- ZnNi3O7 (space group R-3): r²SCAN+U magnetic moment per formula unit 0.00 μB
- La4Ni3O10 (space group I4/mmm): PBE+U magnetic moment per formula unit 3.99 μB
- Cr3Mo3CN5 (space group P3m1): PBE (remark: another spin order may be lower) total magnetic moment per formula unit 7.03 μB
- monoclinic As4 Co2 Ge2 Os1 (space group P21/c, #14): r2SCAN magnetic moment 0.00 μB/formula unit
- SnBi4Po7 (space group P-3m1): rev-vdW-DF2 magnetic moment 0.00 μB/formula unit
- monoclinic Li7Pr2C (lithium praseodymium carbide) (space group P2/m, #10): r²SCAN+rVV10 (remark: 4f moments left out) magnetic moment 0.00 μB/formula unit
- monoclinic K3TcN3 (potassium technetium nitride) (space group P21/c, #14): r2SCAN total spin moment 0.00 μB per formula unit
- tetragonal SrCr2C2 (strontium chromium carbide) (space group I4/mmm, #139): r²SCAN+SOC (remark: another spin order may be lower) total magnetic moment 4.00 μB per formula unit
- monoclinic Ca2 Ge1 Sn1 Te4 (space group Cm, #8): r²SCAN+rVV10 magnetic moment 0.00 μB per formula unit
- orthorhombic RuIrO5 (ruthenium iridium oxide) (space group Pmn21, #31): r²SCAN+rVV10 M_tot per f.u. 0.00 μ_B
- rhombohedral trimanganese tellurate (Mn3TeO6) (space group R-3, #148): HSE06 net moment per formula unit 0.00 μB
- tetragonal As1 Cu1 Ga2 Te2 (space group I-4m2, #119): HSE06 magnetic moment per formula unit 0.00 μB